non-crystalline (Ta2O5)0.342(SiO2)0.456(HfO2)0.201 by r²SCAN+rVV10 (remark: a learned potential made the glass) -> ρ 5.90 g/cm^3
CaLaCuGe (calcium lanthanum copper germanide) (F-43m) by r²SCAN -> imaginary part of the interband dielectric function at 0.5 eV 49, imaginary part of the interband dielectric function at 0.75 eV 22, imaginary part of the interband dielectric function at 1 eV 15, imaginary part of the interband dielectric function at 1.25 eV 18, imaginary part of the interband dielectric function at 1.5 eV 25, imaginary part of the interband dielectric function at 2 eV 14